SnP3 (R-3m) / DFT (r2SCAN) / logarithmic mean energy of the phonons that couple in r2SCAN 18.0 meV / London penetration depth without defects in r2SCAN 62 nm / coherence length without defects in r2SCAN 7175 nm / product of λ and the phonons' mean square energy in r2SCAN 224 meV²
rhombohedral Li5Si2 (R-3m) / DFT (r2SCAN) / logarithmic mean energy of the phonons that couple in r2SCAN 25.4 meV / product of λ and the phonons' mean square energy in r2SCAN 265 meV²
trigonal Mo2TiScC4 (P-3m1) / DFT (r2SCAN) / logarithmic mean energy of the phonons that couple in r2SCAN 32.9 meV / London penetration depth without defects in r2SCAN 96 nm / coherence length without defects in r2SCAN 3 nm / spread of the superconducting gap over the Fermi surface in r2SCAN 22 % / product of λ and the phonons' mean square energy in r2SCAN 2732 meV²
tetragonal ZnRuLu2 (P4/mmm) / DFT (r2SCAN) / logarithmic mean energy of the phonons that couple in r2SCAN 11.2 meV / London penetration depth without defects in r2SCAN 43 nm / coherence length without defects in r2SCAN 3514 nm / product of λ and the phonons' mean square energy 66 meV²
hexagonal GaTa3B4 (P-6m2) / DFT (r2SCAN) / logarithmic mean energy of the phonons that couple in r2SCAN 26.4 meV / London penetration depth without defects in r2SCAN 39 nm / coherence length without defects in r2SCAN 827 nm / product of λ and the phonons' mean square energy in r2SCAN 888 meV²
cubic GaPdGe (F-43m) / DFT (r2SCAN) / logarithmic mean energy of the phonons that couple in r2SCAN 9.5 meV / London penetration depth without defects in r2SCAN 35 nm / coherence length without defects in r2SCAN 298 nm / spread of the superconducting gap over the Fermi surface in r2SCAN 37 % / product of λ and the phonons' mean square energy in r2SCAN 128 meV²
tetragonal PdLiH (P4/mmm) / DFT (r2SCAN) / logarithmic mean energy of the phonons that couple in r2SCAN 37.4 meV / London penetration depth without defects in r2SCAN 40 nm / coherence length without defects in r2SCAN 1901 nm / spread of the superconducting gap over the Fermi surface in r2SCAN 253 % / product of λ and the phonons' mean square energy in r2SCAN 1262 meV² / thermodynamic critical field at 0 K 3 mT
orthorhombic AlY2Si3 (Imm2) / DFT (r2SCAN) / logarithmic mean energy of the phonons that couple in r2SCAN 18.0 meV / London penetration depth without defects in r2SCAN 56 nm / coherence length without defects in r2SCAN 325 nm / spread of the superconducting gap over the Fermi surface in r2SCAN 25 % / product of λ and the phonons' mean square energy in r2SCAN 347 meV²
rhombohedral ScLaS2 (R-3m) / DFT (r2SCAN) / logarithmic mean energy of the phonons that couple in r2SCAN 17.2 meV / London penetration depth without defects in r2SCAN 45 nm / coherence length without defects in r2SCAN 1526 nm / product of λ and the phonons' mean square energy in r2SCAN 171 meV²
cubic CuPdNa2H6 (Fm-3m) / DFT (r2SCAN) / logarithmic mean energy of the phonons that couple in r2SCAN 94.8 meV / London penetration depth without defects in r2SCAN 42 nm / coherence length without defects in r2SCAN 228 nm / spread of the superconducting gap over the Fermi surface in r2SCAN 16 % / product of λ and the phonons' mean square energy in r2SCAN 6292 meV²
tetragonal Au2Y (I4/mmm) / DFT (r2SCAN) / logarithmic mean energy of the phonons that couple in r2SCAN 9.6 meV / product of λ and the phonons' mean square energy 34 meV²
orthorhombic ReMo2Hf3Ge3 (Amm2) / DFT (r2SCAN) / logarithmic mean energy of the phonons that couple in r2SCAN 13.4 meV / London penetration depth without defects in r2SCAN 112 nm / coherence length without defects in r2SCAN 13 nm / spread of the superconducting gap over the Fermi surface in r2SCAN 65 % / product of λ and the phonons' mean square energy in r2SCAN 265 meV²